First-principles data

compound	symmetry	method	remark	result
Ru3Pt	P-6m2, no. 187	r²SCAN	-	cell volume V (4 atoms) 55.88 Å³
W2AuSe4	Fd-3m, no. 227	r2SCAN+rVV10	doubtful: the cells may be in different spin or electronic states, so their differences needn't come from the stated change	cell volume V (Z = 8) 1200 Å³
MgSiB3	P-3m1	r2SCAN+rVV10	-	cell volume V 116.2 Å³; number of atoms in the cell 10
Ta3ZrVN5	P3m1, no. 156	MACE-MPA-0 (machine-learned potential)	-	cell volume V 108.2 Å³; number of atoms in the cell 10
MnFeF5	C2/c, no. 15	r2SCAN+U	-	cell volume V 368.5 Å³; number of formula units Z 4
TiRh2Sn2	P-3m1, no. 164	r²SCAN	-	cell volume V (Z = 1) 91.30 Å³
TiAlRu2	P4/mmm, no. 123	PBE	-	cell volume V (4 atoms) 56.37 Å³
Li2ScAlO4	I-4m2	r²SCAN	-	cell volume V (16 atoms) 144.2 Å³
Sb8O9	R3m	r2SCAN+rVV10	-	cell volume V (hexagonal axes, 51 atoms) 1025 Å³
L12 ScIr3	Pm-3m, no. 221	TM	-	cell volume V (Z = 1) 59.73 Å³
Ta2V3Rh	R-3m, no. 166	PBEsol	-	cell volume V (hexagonal axes) 264.6 Å³; number of atoms in the cell 18
LaNiO3	P4/mbm	MACE-MPA-0 (machine-learned potential)	-	cell volume V 118.1 Å³; number of formula units Z 2; volume per atom 11.81 Å³
RbCu3Cl4	I222	r2SCAN+rVV10	-	cell volume V 377.9 Å³; number of atoms in the cell 16
VPdAs	Pnma, no. 62	r²SCAN	-	cell volume V 185.5 Å³; number of atoms in the cell 12
DyPtGe	Pnma	PBE	-	cell volume V (12 atoms) 235.4 Å³
MnZn2Ga2P4	P3m1, no. 156	r2SCAN+rVV10	-	cell volume V 169.2 Å³; number of atoms in the cell 9
D022 NbAl3	I4/mmm	LDA	-	cell volume V 122.1 Å³; number of formula units Z 2
Tl3AsS4	Pnma	LDA	-	cell volume V (32 atoms) 799.4 Å³
cubic strontium titanate	-	PBE	-	cell volume V 60.86 Å³; number of formula units Z 1; volume per atom 12.17 Å³
Ag2CdGeSe3Te	Cm, no. 8	PBEsol	-	cell volume V 431.2 Å³; number of atoms in the cell 16; volume per atom 26.95 Å³
ZnAl2GeO6	P-3m1, no. 164	rev-vdW-DF2	-	cell volume V 107.6 Å³; number of atoms in the cell 10
CaB2O4 (calcium metaborate)	I-4, no. 82	r²SCAN	-	cell volume V 132.2 Å³; number of formula units Z 2; volume per atom 9.440 Å³
GeSbSe	P-3m1, no. 164	r2SCAN+rVV10	-	cell volume V 334.4 Å³; number of formula units Z 4
Mn4Rh4Bi3Sb	P-43m, no. 215	r2SCAN+rVV10	-	cell volume V 237.1 Å³; number of atoms in the cell 12; volume per atom 19.76 Å³
Zn2ZrO4	Fd-3m	r2SCAN+rVV10	-	cell volume V (56 atoms) 650.0 Å³; volume per atom 11.61 Å³
LiBiO2	P-6m2, no. 187	PBE+D3(BJ)	doubtful	cell volume V (4 atoms) 62.19 Å³
CdGeBr6	R3, no. 146	SevenNet-0+D3(BJ) (machine-learned potential)	-	cell volume V (hexagonal axes, Z = 3) 736.1 Å³; volume per atom 30.67 Å³
ThCo3Cu2	Amm2	r²SCAN	-	cell volume V 175.2 Å³; number of atoms in the cell 12; volume per atom 14.60 Å³
Zn2InBi2	I4/mmm, no. 139	r²SCAN	-	cell volume V (10 atoms) 267.8 Å³
CsAg3Te2	C2/m, no. 12	MACE-MPA-0 (machine-learned potential)	doubtful: it relaxed to a cell whose proportions differ from the given one's by over 8%	cell volume V (12 atoms) 483.9 Å³; volume per atom 40.33 Å³
BaSrZrTiO6	F-43m	PBE	-	cell volume V (40 atoms) 550.4 Å³; volume per atom 13.76 Å³
MgPb2Se3	P-3m1	HSE06	-	cell volume V 316.2 Å³; number of atoms in the cell 12; volume per atom 26.35 Å³